Simulation summary

Q: What does r2SCAN give for Hf3Au (Pm-3n)?
A: The ε1 at 633 nm is -9.9 and the ε2 at 633 nm is 38.